Calculated properties

Task: estimate the r²SCAN result for chalcopyrite-ordered GaSb<sub>0.5</sub>As<sub>0.5</sub>.
Answer: hole polaron coupling constant α 0.090 and electron polaron coupling constant α 0.031

Q: What does r²SCAN give for In3AlAs4 in P-43m?
A: The hole polaron coupling constant α is 0.29 and the electron polaron coupling constant α is 0.088.

Q: What does r²SCAN give for ferroelectric lithium metatantalate in R3c?
A: The hole polaron coupling constant α is 4.3 and the electron polaron coupling constant α is 2.9.